Computed values

Task: estimate the rev-vdW-DF2 result for ordered ZrI₀.₅Cl₀.₅Br₂ (No. 8) (Cm ordering, 33% unlike pairs) (remark: doubtful: it relaxed to a cell whose proportions differ from the given one's by over 8%).
Answer: energy relative to the Amm2 order 2.297 meV/atom